Calculations on grossite CaAl$_4$O$_7$ (temp. 600 K) with DFT (r2SCAN) yield a lattice thermal conductivity within one 100 nm grain (a) of 2.9 W/(m K), a lattice thermal conductivity within one 100 nm grain (b) of 2.8 W/(m K) and a lattice thermal conductivity within one 100 nm grain (c) of 3.8 W/(m K).

Calculations on Se2S (C2) (at 300 K) with r2SCAN+rVV10 yield a lattice thermal conductivity within one 100 nm grain (a) of 0.78 W/(m K), a lattice thermal conductivity within one 100 nm grain (b) of 0.62 W/(m K) and a lattice thermal conductivity within one 100 nm grain (c) of 3.2 W/(m K).

Calculations on monoclinic BiSb$_3$Te$_6$ (Cm) (temp. 300 K) with r2SCAN+rVV10 yield a lattice thermal conductivity within one 100 nm grain (a) of 0.37 W/(m K), a lattice thermal conductivity within one 100 nm grain (b) of 1.3 W/(m K) and a lattice thermal conductivity within one 100 nm grain (c) of 1.2 W/(m K).

With DFT (r2SCAN), we obtain for triclinic Hf$_7$TiO$_{16}$ (P-1) (temp. 600 K) a lattice thermal conductivity within one 100 nm grain (a) of 3.0 W/(m K), a lattice thermal conductivity within one 100 nm grain (b) of 2.8 W/(m K) and a lattice thermal conductivity within one 100 nm grain (c) of 2.7 W/(m K).

With DFT (r2SCAN), we obtain for LiSm2OsO6 (P21/c) (at 300 K) a lattice thermal conductivity within one 100 nm grain (a) of 2.6 W/(m K), a lattice thermal conductivity within one 100 nm grain (b) of 2.4 W/(m K) and a lattice thermal conductivity within one 100 nm grain (c) of 2.6 W/(m K).

Calculations on monoclinic Sr$_8$RhSi$_2$O$_{14}$ (C2) (temp. 300 K) with DFT (r2SCAN) yield a lattice thermal conductivity within one 100 nm grain (a) of 0.97 W/(m K), a lattice thermal conductivity within one 100 nm grain (b) of 0.98 W/(m K) and a lattice thermal conductivity within one 100 nm grain (c) of 0.85 W/(m K).

Calculations on VAs2O7 (P21) (at 300 K) with r2SCAN+U yield a lattice thermal conductivity within one 100 nm grain (a) of 2.9 W/(m K), a lattice thermal conductivity within one 100 nm grain (b) of 2.0 W/(m K) and a lattice thermal conductivity within one 100 nm grain (c) of 2.2 W/(m K).

With r2SCAN+rVV10, we obtain for BaSm2S4 (Pnma) (at 600 K) a lattice thermal conductivity within one 100 nm grain (a) of 0.76 W/(m K), a lattice thermal conductivity within one 100 nm grain (b) of 1.8 W/(m K) and a lattice thermal conductivity within one 100 nm grain (c) of 0.97 W/(m K).

Calculations on CoP2O6 (C2/c) (at 600 K) with r2SCAN+U yield a lattice thermal conductivity within one 100 nm grain (a) of 1.1 W/(m K).